Simulation summary

Compound & Symmetry & Case & Functional & Remark & Result \\
\hline
CaIn & No. 221 & - & DFT-r2SCAN & - & absorption of a small sphere in water (400 to 700 nm) 24 μm²/μm³; absorption of a small sphere in water (700 to 1350 nm) 6.0 μm²/μm³ \\
Ba2BN2F & No. 62 & Si_{B} defect & r2SCAN with HSE06 band edges & - & zero phonon line (hole capture at charge -1) 1.97 eV \\
C6H5BrN2O & No. 14 & - & r2SCAN+rVV10 & - & elastic constant (C44) 3.5 GPa; elastic constant (C55) 9.1 GPa; elastic constant (C66) 1.2 GPa; elastic constant (C15) -8.3 GPa; elastic constant (C25) -0.2 GPa; elastic constant (C35) -4.8 GPa \\
ordered ZnS0.8Te0.2 & No. 82 & - & DFT-HSE06 & - & theoretical band gap 2.9 eV \\
Sr(OH)I & No. 12 & - & DFT-r2SCAN & - & quadrupole coupling size (O) 8.02 MHz; highest NQR line (O) 2.40 MHz; field gradient Vzz (H) 4.47 ×10²¹ V/m²; field gradient's asymmetry (H) 0.01; quadrupole coupling size (H) 0.309 MHz; highest NQR line (H) 0.232 MHz \\
BeAl2SiN4 & No. 121 & P_{Si} defect & r2SCAN with HSE06 band edges & - & transition level above valence band (+1/0) 4.62 eV; transition level below conduction band (+1/0) 0.07 eV \\
Cu3PS4 & No. 31 & (010) in-plane biaxial strain of -1.5%, no out-of-plane cell relaxation & DFT-r2SCAN & - & lowest optical phonon at the zone centre (negative if imaginary) 67.30 cm⁻¹; mean electronic relative permittivity 8.689; long-wavelength refractive index (mean over directions) 2.948 \\
Ag5Bi2O6 & No. 162 & - & DFT-HSE06 & - & theoretical gap of one spin 1.59 eV \\
GeTeSe & No. 1 & - & r2SCAN+rVV10 and r2SCAN & - & largest shear thickness coupling k2 9.8 %; largest clamped film e31f 0.54 C/m²; largest harvesting figure 1.8 GPa \\
CuAu-type In0.5Ga0.5As & - & V_{In}–Si_{Ga} center, long-range-ordered alloy & DFT-r2SCAN & Si_Ga–v_In(-1) can rearrange into a lower defect; Si_Ga–v_In can rearrange into a lower defect; v_In can rearrange into a lower defect & binding energy (positive if they attract) (Si_Ga(+1) + v_In(-2) → Si_Ga–v_In(-1)) 0.64 eV \\
Cs4K3NaF8 & No. 166 & - & r2SCAN shifted to the HSE06 gap & - & refractive index at 589 nm (across c) 1.49; refractive index at 589 nm (along c) 1.48 \\
NiAl(110) (Pm-3m) on top of BaTiF6(11-20) (R-3m) & - & - & r2SCAN+rVV10 & this method failed a lab check: work of separation & work of separation 0.437 J/m² \\